Within r2SCAN, the V_Ga^0 defect (site 4 of 7) in triclinic As3Ga7N2P2 (P1) (28 atoms/cell) is found to have a max. displacement of host atoms of 0.981 Å.